Computed values

titanium tin oxide (Ti$_2$SnO$_6$) (P$\bar{3}$1m), gap: HSE06, wavelength: 193, thickness: 500 by r²SCAN with independent particles and HSE06's gap, where absorption reaches 1 per μm (remark: by direct transitions alone, 0.71 eV above the indirect gap) → absorption onset (α = 1 μm⁻¹) 4.18 eV
NdCu3Fe4O12 (Im-3) by r²SCAN+U with independent particles and r²SCAN+U's gap, where absorption reaches 1 per μm → absorption onset (α = 1 μm⁻¹) 1.04 eV
CsSbP2S6 (P3) by an independent-particle absorption spectrum (r²SCAN+rVV10, shifted to HSE06's gap) (remark: by direct transitions alone, 0.45 eV above the indirect gap) → absorption onset (α = 1 μm⁻¹) 2.94 eV